First-principles data

At the r2SCAN+rVV10 level, CaCl<sub>2</sub>·2H<sub>2</sub>O (space group Pbcn) shows a calculated minimum direct energy gap of 6.01 eV.
According to HSE06, CoPO<sub>4</sub> (space group Pca2<sub>1</sub>) has a calculated minimum direct energy gap of 3.04 eV.